{"formula": "Sr3Al2O6 (tristrontium aluminate)", "sg": "I4/mmm", "case": "+0.8% (001) biaxial strain", "xc": "PET-OMAD-S+D3(BJ) (machine-learned potential)", "strain energy E_s [meV per atom]": 1.604, "avg. in-plane stress (+ = tension) [GPa]": 2.531}
{"formula": "YbPdAl2", "sg": "Cmcm", "xc": "DFT-r2SCAN", "number of 3p electrons per aluminum atom in filled states": 2.1, "aluminum 3p band centre (filled states only, Fermi level at zero) [eV]": -2.87}
{"formula": "Hg2CdBr6", "sg": "C2/m", "xc": "r2SCAN+rVV10", "average net Bader charge per Hg atom [e]": 0.73, "average net Bader charge per Cd atom [e]": 1.07, "average net Bader charge per Br atom [e]": -0.42}
{"formula": "SrY3Fe", "sg": "Pm-3m", "xc": "DFT-r2SCAN", "density of states at the Fermi level [per eV per atom]": 0.74}
{"formula": "HfPt3Se6Te2", "sg": "P3m1", "xc": "r2SCAN+D3(BJ)", "N(E) within ~0.4 eV of E_F [states/eV per atom]": 0.258}
{"formula": "Ta2Ni", "sg": "I4/mmm", "xc": "PET-OMat-S (machine-learned potential)", "minimum optical phonon frequency ω_min at the Γ point (imaginary modes negative) [cm^-1]": 96.84}
{"formula": "BaAuZn2Al", "sg": "I4mm", "xc": "DFT-r2SCAN", "reflectivity (450 nm) [%]": 64, "reflectivity (550 nm) [%]": 68, "reflectivity (633 nm) [%]": 72, "reflectivity (650 nm) [%]": 71}
{"formula": "GaAl2P2Sb", "sg": "I-4m2", "case": "-3.6% uniaxial strain along [001]", "xc": "vdW-DF-cx", "computed lowest direct band-gap energy E_dir [eV]": 0.925}
{"formula": "Mg3RuPd2Sn3", "sg": "P-62m", "xc": "DFT-r2SCAN", "total DOS at the Fermi energy calculated with SOC [per eV per atom]": 0.39}
{"formula": "Sc4Pd3Pt2", "sg": "C2/m", "xc": "DFT-r2SCAN", "formation energy per atom [eV atom⁻¹]": -1.03}
{"formula": "CdSnSbP", "sg": "Cc", "case": "cadmium vacancy, at the chemical potential limit most favorable to the defect", "xc": "r2SCAN+rVV10 with HSE06 band edges", "remark": "further charges may be stable", "formation energy (E_F = E_g/2) [eV]": 1.70}
{"formula": "ZrPtS3Te", "sg": "P3m1", "case": "-0.5% (0001) biaxial strain", "xc": "r2SCAN+D3(BJ)", "strain energy E_s [meV per atom]": 0.588, "avg. in-plane stress (+ = tension) [GPa]": -0.812}
{"formula": "Sc3Ga", "sg": "Pm-3m", "xc": "DFT-r2SCAN", "N(E) within ~0.2 eV of E_F [states/eV per atom]": 1.663, "average band velocity magnitude at E_F [10⁵ m/s]": 2.023, "Hill-averaged shear modulus G_H [GPa]": 36.35, "modulus of elasticity (Hill average) [GPa]": 92.07, "c11 [GPa]": 102.2, "c12 [GPa]": 47.49}
{"formula": "H3CdSI3", "sg": "P1", "case": "2D sheet, 4-layer-thick film", "xc": "DFT (LDA)", "remark": "doubtful", "E_vac − E_CBM [eV]": 3.74}
{"formula": "BaNb8O14", "sg": "Pbam", "case": "at 600 kelvin", "xc": "DFT-r2SCAN", "upper cut-off frequency enclosing 50% of the integrated spectral thermal conductivity κ(ω) for 100 nm grains [cm^-1]": 74, "upper cut-off frequency enclosing 90% of the integrated spectral thermal conductivity κ(ω) for 100 nm grains [cm^-1]": 214}
{"formula": "ScPdCuIn", "sg": "F-43m", "xc": "DFT-r2SCAN", "bulk modulus K [GPa]": 119}
{"formula": "CuCoB2O5", "sg": "P42/mcm", "xc": "r2SCAN+U", "maximum local magnetic moment [μB]": 2.50, "saturation magnetization [T]": 0.20, "energy gain of the FM state over the most stable alternative spin configuration [meV per magnetic atom]": -24}
{"formula": "Hf2SiAsTe2", "sg": "P-4m2", "xc": "r2SCAN+rVV10", "average volume per atom [Å³ per atom]": 22.9}
{"formula": "CsHgIn2Br8", "sg": "R-3", "xc": "r2SCAN+rVV10", "magnetization M [μB/atom]": 0.00}
{"formula": "GeBPO5", "sg": "C2/c", "xc": "r2SCAN+rVV10", "formation energy per atom [eV atom⁻¹]": -2.21}
{"formula": "Bi3Mn2Sb3O14", "sg": "R-3m", "xc": "r2SCAN+U", "formation energy per atom [eV atom⁻¹]": -1.70}
{"formula": "Mn2GeTe4", "sg": "I-42m", "xc": "DFT-PBEsol", "remark": "without LO-TO splitting", "highest optical phonon frequency at Γ [cm^-1]": 222}
{"formula": "ZrMoN2", "sg": "Pnma", "xc": "DFT-r2SCAN", "orbital-resolved DOS at E_F for Zr 4d (eV⁻¹ per Zr atom)": 0.27, "orbital-resolved DOS at E_F for Mo 4d (eV⁻¹ per Mo atom)": 0.60, "orbital-resolved DOS at E_F for N 2p (eV⁻¹ per N atom)": 0.11}
{"formula": "LiLaGe2", "sg": "Pnma", "xc": "HSE06 with spin–orbit coupling", "equilibrium electron-hole pair density of the undoped crystal at 300 K [cm⁻³]": 7.9e+20, "equilibrium electron-hole pair density of the undoped crystal at 600 K [cm⁻³]": 8.3e+20, "equilibrium electron-hole pair density of the undoped crystal at 900 K [cm⁻³]": 9e+20}
{"formula": "SnGe5", "sg": "P3m1", "case": "neutral germanium vacancy (site 3 of 10), 48-site supercell, μ_Sn at the Sn-rich limit", "xc": "DFT-PBEsol", "remark": "doubtful: a label or description may not fit the structure that was computed", "formation energy [eV]": 1.02}
{"formula": "BaPdPtSn2", "sg": "P4/nmm", "case": "(100) surface plane, top layer BaPdPtSn2, then BaPdPtSn2", "xc": "DFT-r2SCAN", "vacuum work function [eV]": 3.70}
{"formula": "AgCuMgF6", "sg": "C2/c", "xc": "r2SCAN+U", "formation energy per atom [eV atom⁻¹]": -2.32}
{"formula": "tetragonal Ba2YCu3O6", "sg": "P4/mmm", "xc": "DFT-r2SCAN", "average net Bader charge per Ba atom [e]": 1.53, "average net Bader charge per Y atom [e]": 2.23, "average net Bader charge per Cu atom [e]": 0.85, "average net Bader charge per O atom [e]": -1.31}
{"formula": "a-Sb26Te58Se16 (at.%)", "xc": "r2SCAN with HSE06's shift", "remark": "a learned potential made the glass", "refractive index (1550 nm)": 4.871}
{"formula": "EuPt2H6", "sg": "P4/mmm", "xc": "DFT-r2SCAN", "number of 5d electrons per europium atom in filled states": 1.6, "europium 5d band centre (filled states only, Fermi level at zero) [eV]": -4.99, "number of 4f electrons per europium atom in filled states": 6.8, "europium 4f band centre (filled states only, Fermi level at zero) [eV]": -0.24, "number of 5d electrons per platinum atom in filled states": 8.9, "platinum 5d band centre (filled states only, Fermi level at zero) [eV]": -3.88}
{"formula": "Bi3Se3O", "sg": "P63/m", "case": "(0001) surface plane, 9.0 Å thick layer", "xc": "r2SCAN+rVV10", "E_surf [J/m^2]": 0.31}
{"formula": "Pd3AuSb8", "sg": "R-3", "case": "(0001) surface plane, 3.8 Å thick layer", "xc": "r2SCAN+SOC", "remark": "doubtful: it includes the strain energy of another functional's geometry", "E_surf [J/m^2]": 0.47}